Calculated properties

Crystal & Symmetry & Method & Elastic compliance S$_{11}$ at 0 K [1/TPa] & Elastic compliance S$_{22}$ at 0 K [1/TPa] & Elastic compliance S$_{33}$ at 0 K [1/TPa] & Elastic compliance S$_{12}$ at 0 K [1/TPa] & Elastic compliance S$_{13}$ at 0 K [1/TPa] & Elastic compliance S$_{23}$ at 0 K [1/TPa] \\
\hline
Ru3IrO8 & Immm & r2SCAN meta-GGA & 2.28 & 2.30 & 2.25 & -0.77 & -0.77 & 0.06 \\